Computed values

Ir2V2Ca [I4/mmm, No. 139] was studied in DFT-r2SCAN, where its DOS at the Fermi level equals 0.57 per eV per atom.